hybrid DFT (HSE06) gives PbClI (P4/nmm) a conventional cell volume (Z = 2) of 186.5 Å³.
DFT (PBEsol) predicts that In2CuAg5 (Pm) has a conventional cell volume (Z = 1) of 136.7 Å³ and a volume per atom of 17.08 Å³.